Simulation summary

According to HSE06 + SOC, hole transport in InSiTe3 in C2/m has a maximum power factor divided by relaxation time at 300 K with a Seebeck coefficient magnitude of at least 100 μV/K of 8.9 ×10¹⁰ W/(m K² s).
According to r2SCAN+rVV10, Mo2C (101) on top of BaH2 (001) has a shortest film–substrate distance of 1.82 angstrom and an interface dipole of 3.02 eV.
According to r2SCAN + SOC, C16H24CoKO10 in R3 has a spin splitting of the valence band of 4 meV, a CB spin splitting of 9 meV and a SOC-induced spin-splitting parameter α (conduction band) of 0.06 eV Å.
At the r2SCAN+rVV10 level, R-3 Mo3Te4(10-11) on P2/c ScNbO4(010) (remark: this method failed a lab check: work of separation) shows a work per unit area to separate the interface into two free surfaces of 0.522 J/m2.
At the r2SCAN+rVV10 with HSE06 band edges level, a nitrogen-on-selenium substitution (NSe) in BaAsSe3 in P21/c (atomic position 4e: 0.13, 0.19, 0.95) shows a spectral width of the emission at T = 300 K (e⁻ capture, initial q = 0) of 0.45 eV.
According to an optimally tuned hybrid with spin-orbit coupling, chalcopyrite zinc germanium nitride has a calculated band gap Eg of 3.25 eV. When ZnGeN2 (Pna21) is measured, the band gap is 3.4 eV (photoluminescence).
According to r2SCAN+rVV10, manganese ditelluride in Cmce has a lattice constant a of 3.930 angstrom, a lattice parameter b of 6.712 angstrom, a lattice constant c of 12.28 angstrom, a ρ of 6.360 g/cm^3 and an average distance from each atom to its closest neighbor of 2.706 angstrom. Measurements on MnTe2 (Pa-3) find a density of 6.15 g/cm³ (from lattice constant).
According to r2SCAN, Y2Co2Al in Immm has a ΔHf of -0.27 eV/atom.
According to r2SCAN, ZrCu7Al5 in Imm2 has a bulk elastic modulus of 141 GPa.
At the r2SCAN level, SrSiF in R-3m shows a pressure derivative of the band gap of 0.8 meV/GPa, a calculated change in band gap per unit volumetric strain of -0.06 eV, a calculated volume deformation potential of the minimum direct band gap of -2.24 eV and an inverse volume compressibility of 65.1 GPa.
At the r2SCAN+rVV10 level, TcO2F3 in P-1 shows a mean atomic volume of 13.9 Å³/atom.
According to r2SCAN+rVV10, Sr6CuBi2 in P-62m has a bulk elastic modulus of 27 GPa.
At the HSE06 level, PdRhO4 in Fdd2 shows a largest sphere-integrated Rh moment magnitude of 0.49 μ_B and a largest sphere-integrated O moment magnitude of 0.17 μ_B.
At the r2SCAN level, Zn2MnAl3S8 in R-3m (at T = 600 K) (remark: metallic, and in good metals electrons carry most of the heat; the lattice part leaves out scattering by electrons, so may be too high) shows a κph of 4.2 W/m·K, a phonon thermal conductivity of the isotopically pure crystal of 4.2 W/m·K, a lattice thermal conductivity at a grain size of 100 nm of 3.0 W/m·K, a lattice thermal diffusivity of 1.9 mm²/s, a heat capacity at constant volume (Cv) of 2.22 MJ/(m³ K) and a heat-capacity-weighted anharmonic phonon linewidth as a percentage of frequency of 3.8.
According to HSE06, ordered Mg0.875Cd0.125O in R-3m has a ρ of 4.37 g/cm^3 and a formation energy ΔEcp relative to the most competing phases of 28 meV per atom.
At the r2SCAN level, Zr3Fe8Ga in P3m1 shows a Fermi-level DOS projected onto Zr 4d orbitals (per eV per Zr atom) of 0.43, a Fermi-level DOS projected onto Fe 3d orbitals (per eV per Fe atom) of 0.52, a Fermi-level DOS projected onto Ga 4s orbitals (per eV per Ga atom) of 0.028 and a Fermi-level DOS projected onto Ga 4p orbitals (per eV per Ga atom) of 0.30.
According to DD-RSH-CAM, O on P's site in CuPt-ordered In2AsP in R3m has a (0/+1) charge transition level above the VBM of 0.87 eV and a (0/+1) charge transition level below the CBM of 0.00 eV.
At the r2SCAN level, HfTa4Mn5 in P4/mmm shows an unscreened Drude plasma energy of 4.24 eV, a minimum unscreened ħω_p over polarizations of 3.71 eV, an energy of the lowest-lying plasmon of 21.97 eV, a percentage of solar radiation absorbed by an opaque slab of 44 %, a luminous transmittance of a 10 nm thick film of 12 % and a bandwidth of hyperbolic dispersion of 0.00 eV.
According to PET-OMat-S (machine-learned potential), CaTi2Ga4 in I4/mmm has a mean atomic volume of 18.0 Å³/atom.
At the r2SCAN level, Pd2AgAu in I4/mmm shows a plasma frequency of 5.71 eV, a r.m.s. Fermi speed of 6.78 ×10⁵ m/s, a λ × ρ0 of 11.4 ×10⁻¹⁶ Ω m², a smallest intraband plasma frequency of 5.59 eV, a max. plasma freq. of 5.95 eV and a ρλ product along the best axis of 11.0 ×10⁻¹⁶ Ω m².
At the PBEsol+SOC level, Mn2RuAuSb2 in P-4m2 (ε_[110] = +3%, uniaxial) shows a DOS within ~0.2 eV of EF of 0.505 states/eV per atom, a maximum site-projected spin moment of 3.578 μ_B and a maximum magnitude of the site-projected orbital moment of 0.066 μ_B.
At the r2SCAN level, nickel germanide in P4/nmm shows a bulk elastic modulus of 150 GPa.
According to r2SCAN+rVV10 with HSE06 band edges, Pr on Cd's site in CsCdBr3 in P63/mmc has a zero-phonon line energy E_ZPL for capture of a hole by the defect with charge 0 of 3.26 eV, a Franck–Condon shift for hole capture at charge 0 of 1.25 eV, a mean phonon energy Eph for capture of a hole by the 0 charge state of 15 meV, a lower bound on the HR factor for hole capture at charge 0 of 85.7, a classical barrier for nonradiative hole capture in charge state 0 of 0.81 eV and a free-to-bound emission peak (radiative hole capture, initial q = 0) of 2.01 eV.
At the B3PW91 level, La2PoH4 in R-3m shows a calculated largest energy gap near the Fermi level of 2.667 eV and a calculated electronic gap between occupied and empty levels of 2.667 eV.